Simulation summary

Task: estimate the PET-OMat-S (machine-learned potential) result for P6 V5 in Cmmm.
Answer: unit cell volume (22 atoms) 290.0 Å³

Q: What does DFT (PBE) give for InGe2N in P63/mmc?
A: The conventional cell volume is 140.4 Å³, the number of formula units Z is 2 and the volume per atom is 17.55 Å³.

Q: What does GFN1-xTB (tight binding) give for Al2 As2 Ga2 In1 P3 in Cm?
A: The unit-cell volume (20 atoms) is 454.1 Å³ and the volume per atom is 22.70 Å³.

Q: What does DFT (PBE) give for B19 MoIr in Pmma?
A: The conventional cell volume is 59.90 Å³, the number of formula units Z is 2 and the volume per atom is 14.97 Å³.